AlInAg2O4 (R-3m) by r2SCAN -> total magnetic moment 0.00 μB/formula unit